Ba2CoSbO6 (P63mc) | r2SCAN+U | magnetic moment: 0.00 μB per formula unit
pyrochlore Ru2Hg2O7 | DFT-r2SCAN | magnetic moment per formula unit: 0.00 μB
monoclinic In4CdAg7 (C2/m, #12) | DFT-r2SCAN | total magnetic moment: 0.00 μB/formula unit
monoclinic ZnCdP2S6 (C2, #5) | r2SCAN+rVV10 | magnetic moment: 0.00 μB/formula unit
Cr2SeTe (P-3m1) | DFT-PBEsol (remark: another spin order may be lower) | magnetic moment: 7.72 μB/formula unit
rhombohedral Cr5MgTe6Se2 (R3m, #160) | DFT-HSE06 (remark: another spin order may be lower) | total spin moment: 16.00 μB per formula unit
cubic Zr7ScBa8O24 (Pm-3m, #221) | r2SCAN0 | net moment: 1.00 μB/formula unit
LaTaN3 (Imma) | DFT-r2SCAN | total spin moment per formula unit: 0.99 μB